DFT results

Calculations on ordered Mg0.5Zn0.5Se (No. 160) with r²SCAN+rVV10 and r²SCAN yield a mean longitudinal optical phonon energy of 35 meV.
Calculations on LaPt2 (No. 191) with DFT (r2SCAN) yield a net magnetic moment μ of 0.10 μ_B/atom.
With GW (G₀W₀@r²SCAN), we obtain for Ga3AsS3 (Cm) a calculated band gap of 2.11 eV.
With DFT (r2SCAN), we obtain for Cu2MoO6 (No. 5) a ρ of 4.12 g/cm^3, a formation energy with respect to competing phases of 80 meV atom⁻¹ and an atomization energy per atom of 4.58 eV atom⁻¹.
Calculations on GeMnTm (No. 62) with DFT (r2SCAN) (remark: metallic, and in good metals electrons carry most of the heat) yield a K/μ of 1.41, a longitudinal wave velocity of 4.43 km/s, a vt of 2.68 km/s, a mean sound speed of 2.96 km/s, a Debye temperature (ΘD) of 329 K and a minimal lattice thermal conductivity (k_min) of 0.76 W m⁻¹ K⁻¹.
Calculations on In5Se (No. 12) with DFT (r2SCAN) yield a C11 of 83.1 GPa, a C12 of 8.7 GPa, a C13 of 17.5 GPa, a C22 of 48.8 GPa, a C23 of 31.8 GPa and a C33 of 49.4 GPa.
Calculations on AgPd4Se (No. 11) with DFT (r2SCAN) yield a Re εr at 633 nm wavelength of -5.9 and an imaginary permittivity ε″ at 633 nm of 21.
Calculations on hole self-trapping in AlH8LiN4 (No. 14) with r²SCAN+rVV10 yield a polaron self-trapping energy of 0.99 eV, an energy level above the valence band maximum of 2.72 eV and a structural distortion energy ΔE_dist of 1.73 eV.
Calculations on AlO6Pb2Ta (No. 225) with HLE17 yield a harmonic average of the effective mass of holes over crystal directions of 0.560 m_e and a median ħω of optical transitions of 6.838 eV.
Calculations on BaCuLaS2Te (No. 63) with HSE06+SOC yield a Sa (undoped, 900 K) of 110 μV K⁻¹, a Seebeck tensor component Sbb at 900 K without doping of -958 μV K⁻¹ and an intrinsic c-axis thermopower at 900 K of -276 μV K⁻¹.
Calculations on β-Al0.75In0.5Ga0.75O3/β-Al0.25Ga1.75O3 on β-Ga2O3(010) with a dielectric-dependent hybrid+SOC yield a conduction band lineup (β-Al0.25Ga1.75O3 measured from β-Al0.75In0.5Ga0.75O3) of 0.264 eV, a calculated band gap Eg of β-Al0.75In0.5Ga0.75O3 of 4.960 eV and a calculated band gap Eg of β-Al0.25Ga1.75O3 of 5.240 eV.
Calculations on NbW8 (No. 139) (-3% (001) biaxial strain) with GFN1-xTB (tight binding) yield a volume of 16.3 Å³/atom.
With DFT (LDA), we obtain for a two-dimensional crystal of InS3Si (No. 162) (1L) a VBM depth below vacuum of 6.37 eV.
With DFT (r2SCAN), we obtain for F6RbSrZn (No. 74) a shortest Zn–F distance of 1.87 angstrom, a shortest Sr–F distance of 2.35 angstrom and a shortest Rb–F distance of 2.71 angstrom.
With DFT (r2SCAN), we obtain for Y5Ni2Si (I4/mcm) an unscreened free-electron (Drude) plasma energy of 2.05 eV, an unscreened plasma energy (minimum over polarisation directions) of 1.99 eV, an energy of the lowest-lying plasmon of 13.51 eV, a −Re(ε)/Im(ε) at a wavelength of 633 nm of 0.19, a percentage of solar radiation absorbed by an opaque slab of 43 % and a VLT (10 nm film) of 30 %.
Calculations on Cu5Te6 (C2/m) with DFT (r2SCAN) yield a Cu-3d N(EF) per eV per Cu atom of 0.21, a Te-5s N(EF) per eV per Te atom of 0.013 and a Te-5p N(EF) per eV per Te atom of 0.73.
With DFT (r2SCAN), we obtain for AlSb2Zr5 (No. 140) a Re εr at 633 nm wavelength of 0.30 and an imaginary permittivity ε″ at 633 nm of 15.
With r²SCAN+SOC, we obtain for n-type carriers in La2N4W (No. 70) a 600 K Seebeck coefficient when doped to 1e+18 carriers per cubic centimeter of -493 μV K⁻¹, a 600 K Seebeck coefficient when doped to 1e+19 carriers per cubic centimeter of -298 μV K⁻¹ and a 600 K Seebeck coefficient when doped to 1e+20 carriers per cubic centimeter of -125 μV K⁻¹.
With HSE12s, we obtain for PbSrTe4Zn2 (No. 10) (remark: doubtful: the gap is so narrow that the bands may be crossed or inverted) a calculated minimum direct band gap of 0.892 eV.
Calculations on Au4GaLa2Zn3 (No. 115) with DFT (r2SCAN) yield a wavelength of the dip in R(λ) of 550 nm and a reflectivity at the dip of 60 %.
With HSE06+SOC, we obtain for n-type carriers in As2Ge2Se5 (No. 164) a 600 K Seebeck coefficient when doped to 1e+18 carriers per cubic centimeter of -551 μV K⁻¹, a 600 K Seebeck coefficient when doped to 1e+19 carriers per cubic centimeter of -382 μV K⁻¹, a 600 K Seebeck coefficient when doped to 1e+20 carriers per cubic centimeter of -194 μV K⁻¹ and a 600 K Seebeck coefficient when doped to 1e+21 carriers per cubic centimeter of -96 μV K⁻¹.
Calculations on Fe8MnY3 (No. 160) with hybrid DFT (HSE06) yield a calculated band gap of 0.00 eV.
Calculations on ScHfRhIr (F-43m) with DFT (r2SCAN) yield a shear modulus G of 28.4 GPa, a Young's modulus of 81.1 GPa, a Poisson's ratio of 0.43, a ρ of 12.7 g/cm^3, a modulus of hydrostatic compression of 185 GPa and a universal anisotropy index (5G_V/GR + KV/KR − 6) of 14.
With r²SCAN+U, we obtain for CaNiP4O12 (C2/c) a net magnetic moment μ of 0.00 μ_B/atom.